Within r2SCAN+rVV10, AsTe₃ in R3̄m is found to have a stiffness matrix element C11 of 75.8 GPa, a stiffness matrix element C12 of 46.6 GPa, a stiffness matrix element C13 of 61.3 GPa, a stiffness matrix element C33 of 80.5 GPa, a stiffness matrix element C44 of 22.3 GPa and a stiffness matrix element C14 of 12.7 GPa. Within DFT (r2SCAN), Rb₃PdF₆ in P2₁/c is found to have a dNN(Pd–F) of 1.96 Å and a dNN(Rb–F) of 2.67 Å. silver hexafluoroarsenate(V) (AgAsF₆) in R3̄ was studied in DFT (r2SCAN), where its F_vib(50 K) equals 56 meV per atom, its F_vib(100 K) equals 51 meV per atom, its F_vib(200 K) equals 33 meV per atom, its F_vib(298 K) equals 7 meV per atom, its F_vib(600 K) equals -109 meV per atom and its F_vib(1000 K) equals -320 meV per atom. Within HSE06+D3(BJ), C₁₀H₄Cl₅NO₂S in P1̄ is found to have a CBM effective mass of 5.06 m₀.